Within HSE06, Be₄IBrF₆ (Cm, no. 8) is found to have a calculated smallest direct gap of 5.94 eV.